Calculated properties

1. molybdenite (MoS₂) (P6₃/mmc, no. 194): r2SCAN+rVV10 density 4.86 g/cm³, energy relative to the most stable decomposition products 5 meV atom⁻¹, cohesive energy per atom 5.04 eV per atom [observed: density = 5.06 g/cm³ (hexagonal, molybdenite, 288 K), cohesive energy = 1488.1 kJ/mol, or 5.1411 eV per atom (molybdenite-2H, 298 K, enthalpy of atomisation from thermochemical data)]
2. trigonal Cu₂CaF₉ (P321, no. 150): r2SCAN density 3.74 g/cm³, cohesive energy per atom 3.58 eV per atom
3. YBi2O4Cl (P4/mmm): r2SCAN+rVV10 density 7.66 g/cm³, energy relative to the most stable decomposition products -88 meV atom⁻¹, cohesive energy per atom 5.07 eV per atom
4. orthorhombic ScSI (Pmmn, no. 59): PBE density 3.36 g/cm³, energy relative to the most stable decomposition products -22 meV atom⁻¹, cohesive energy per atom 4.49 eV per atom
5. AgAsS2 (R-3m): PBE density 5.33 g/cm³, energy relative to the most stable decomposition products 91 meV atom⁻¹, cohesive energy per atom 2.94 eV per atom [observed: AgAsS2 (smithite, C2/c): density = 4.88 g/cm³]
6. monoclinic TiZr₂NaF₁₁ (C2/m, no. 12): r2SCAN density 3.49 g/cm³
7. tetragonal BiSb (I4mm, no. 107): vdW-DF-cx density 8.89 g/cm³, N(EF) 0.50 per eV per atom [observed: BiSb (R-3m): density = 8.392 g/cm³ (284.15 K, specific gravity of Bi-Sb alloy)]
8. rhombohedral V₂BAs (R-3m, no. 166): PBE density 6.17 g/cm³, energy relative to the most stable decomposition products 328 meV atom⁻¹, cohesive energy per atom 5.35 eV per atom, N(EF) 0.86 per eV per atom